Computed values

Crystal  Space group  Method  Result
KLiInAs2  C2/m  r2SCAN+rVV10  average QTAIM charge of K 0.77 e; average QTAIM charge of Li 0.87 e; average QTAIM charge of In 0.63 e; average QTAIM charge of As -1.13 e
tetragonal Ba2CaWO6(101)/4H SiC(10-10) heterojunction  -  r2SCAN+rVV10 with HSE06 band edges  valence band offset of Ba2CaWO6 with respect to SiC -1.73 eV; conduction band offset of Ba2CaWO6 with respect to SiC -0.630 eV
Ti4Ni3Pd  R-3m  r²SCAN  Fermi-level density of states 1.07 per eV per atom
FeP4O12  P2_1  r2SCAN+U  energy above the ground-state hull 93 meV/atom; volumetric mass density 2.51 g/cm^3